Calculated properties

Formula	Space group	Case	Method	Remark	Result
MnGa2Al6	P-62m, hexagonal	-	r2SCAN	-	D(EF) 0.31 per eV per atom
RhCo3	P-6m2	+0.5% uniaxial strain along [0001]	LDA	-	net magnetic moment μ 1.30 Bohr magnetons per atom
Ta6NbPt	Amm2, orthorhombic	-	r2SCAN	metallic, and in good metals electrons carry most of the heat	bulk modulus divided by modulus of rigidity 3.74; longitudinal sound velocity 4.20 km s⁻¹; transverse sound velocity 1.86 km s⁻¹; Debye-averaged speed of sound 2.10 km s⁻¹; θ_Debye 241 K; amorphous limit of the lattice thermal conductivity 0.66 W/(m·K)
AgSnVO5	C2/c, monoclinic	-	r2SCAN + SOC	The undoped crystal's own electrons and holes change the coefficient by 10 μV/K or more up to 10¹⁸ per cm³ at 900 K, and the second set's often at heavier doping and lower temperature too. Those values hang on the gap, and on giving electrons and holes the same relaxation time. r2SCAN usually makes a gap too narrow. HSE06 gives these bands a gap of 2.76 eV; The holes are so heavy that they may hop rather than move in bands, which the calculation assumes	undoped thermopower S at 900 K with relaxation time inversely proportional to the DOS -889 uV/K
ZrTi2C2	R-3m, rhombohedral	-	r2SCAN	-	mean Bader effective charge QB of Zr 1.86 e; mean Bader effective charge QB of Ti 1.15 e; mean Bader effective charge QB of C -2.08 e
Mn3Co2	R-3m, rhombohedral	-	r2SCAN	-	logarithmic volume derivative of the magnetic moment 0.73; bulk modulus B 123 GPa
ordered SnS0.2Se0.6Te0.2	R3m, rhombohedral	cell parameters taken from Ge5SSe3Te	PBEsol	-	lowest optical phonon frequency at Γ (imaginary shown as negative) 57.54 cm-1
Ta8Pt	Fmmm, orthorhombic	-	r2SCAN	-	CIE 1976 lightness 83; CIE 1976 a* coordinate -2; CIELAB b* 7; CIE 1976 a,b chroma 7
Hf2RhPt9	P4/mmm, tetragonal	-	r2SCAN	-	net magnetic moment μ 0.00 Bohr magnetons per atom
La2ReO5	I4/m	-	HSE06	-	ε∞ 4.55; index of refraction (n) 2.13; birefringence 0.061; below-gap reflectance 0.131; electronic polarizability volume 15.6 Å³ per formula unit
MoSi2O7	P63/mmc, hexagonal	-	r2SCAN+rVV10	-	enthalpy of formation -2.42 eV atom⁻¹
RbOH·H2O	P21/c, monoclinic	-	r2SCAN shifted to the HSE06 gap	-	refractive index nb at 589 nm 1.51; index of refraction for 589 nm light polarized perpendicular to the bc-plane 1.51; nc(589 nm) 1.54
La2Bi2O7	Fd-3m, cubic	-	r2SCAN	-	polarization-dependent reflectance difference (633 nm) 0 points
Ca2Bi10O17	P1	-	r2SCAN+rVV10	-	hole effective mass at 3° from [110] 6.5 mₑ; hole effective mass at 19° from [1−10] 8.6 mₑ; effective hole mass along a direction tilted 18° from the normal to the a–b plane 22 mₑ
Nb2MoTe4Se2	R3m, rhombohedral	-	r2SCAN+rVV10	-	minimum Mo–Se interatomic distance 2.59 Å; minimum Nb–Te interatomic distance 2.78 Å
CrP2 on AlGaSb2(110)	-	-	r2SCAN with HSE06 band edges	this method failed its lab check	Schottky barrier Φn 0.41 eV; Schottky barrier Φp 0.43 eV